{"compound": "intermetallic YAu3", "space_group": "Pmmn", "method": "MACE-MPA-0 (a learned potential that was trained on PBE), at its own relaxed structure and not DFT's", "cell volume (8 atoms) [Å³]": 162.6, "volume per atom [Å³]": 20.32}
{"compound": "silver indium gallium oxide (Ag2InGaO4)", "space_group": "P-3m1", "method": "DFT-HSE06", "cell volume [Å³]": 107.2, "number of formula units Z": 1}